Calculated properties

When PuO₂(IO₃)₂ [P2₁/c] is calculated with HSE06 hybrid DFT, the computed band gap is 3.1 eV. We ran HSE06 hybrid DFT on ordered Sn₀.₂₅Ge₀.₂₅Si₀.₅O₂ [Cmmm] and found that its computed band gap is 4.6 eV. When MnFe₄Ga [Cmmm] is calculated with DFT (PBEsol), the computed band gap is 0.0 eV. We ran r2SCAN meta-GGA on ZnGa₂SiO₆ [P2/m] and found that its computed band gap is 3.1 eV. We ran HSE06 hybrid DFT on Heusler Co₂MnSb [Fm-3m] (P = 1.5 GPa) and found that its computed band gap is 0.0 eV. We ran HSE06 hybrid DFT on SrMg₂Cu₂Ge₂ [R-3m] and found that its computed band gap is 0.0 eV. We ran HSE06, corrected for spin-orbit coupling on Th2Se5 [Pbcn] and found that its computed band gap is 1.5 eV. We ran DFT (PBEsol) on TaMoRu2Ni2Si6 [Cm] (+3% uniaxial strain along [001], other dimensions held) and found that its computed band gap is 0.0 eV. When Ta₃Pb₃C₄Ge₂ [Pmm2] is calculated with DFT (PBEsol), the computed band gap is 0.0 eV. When In2Al3AsP4 [R3m] (+1.6% biaxial strain in the (0001) plane) is calculated with HSE06 hybrid DFT, the computed band gap is 1.6 eV. When TiSiC₂ [R3m] (R3m site ordering, fraction of unlike pairs = 50%) is calculated with HSE06 hybrid DFT, the computed band gap is 2.1 eV. We ran HSE06 hybrid DFT on RbNaZnBr₄ [P2₁/m] and found that its computed band gap is 4.9 eV. We ran r2SCAN+U on TiV₁₉O₂₀ [P-1] and found that its computed band gap is 1.5 eV. We ran r2SCAN+SOC on ordered In₀.₁₂₅Sc₀.₁₂₅Al₀.₇₅N [P3m1] and found that its computed band gap is 1.9 eV. We ran HSE06 hybrid DFT on ordered CaSiAs₀.₅P₁.₅ [Cmm2] and found that its computed band gap is 0.3 eV. When Sr2OBr2 [Ibam] is calculated with HSE06 hybrid DFT, the computed band gap is 4.8 eV.